First-principles data

With DFT-PBEsol, we obtain for the (100) surface of monoclinic hafnium oxide (film thickness 15.1 Å) an E_vac − E_CBM of 3.63 eV. Measurements on HfO2 (phase not stated) find a surface electron affinity of 2.5 eV.